Compound, Space group, Method, a-axis CTE at room temperature [ppm/°C], αb (300 K) [ppm/°C], c-axis CTE at room temperature [ppm/°C]
SnCr₃N, "P4̄m2, No. 115", r2SCAN, 9.5, 9.5, 14.8
Mn₂YGe₂, "I4/mmm, No. 139", r2SCAN, 12.9, 12.9, 14.6
VCa₅O₆, "C2/m, No. 12", r2SCAN+U, 10.9, 11.6, 10.7
Mn5Ge3, P63/mcm, r2SCAN, 14.6, 14.6, 27.0
HgCu₂SiS₄, "I4̄2m, No. 121", r2SCAN, 10.9, 10.9, 8.7
YBi2Cu2O4Se2, I4/mmm, r2SCAN+rVV10, 12.9, 12.9, 11.4